Computed values

Cmcm ScGe2(010) on Pnma Ba3GeO(010) was studied in r2SCAN+rVV10 with HSE06 band edges (remark: this method failed a lab check: a barrier's change between two metals on one substrate), where its electron barrier equals 0.67 eV and its hole barrier equals -0.09 eV.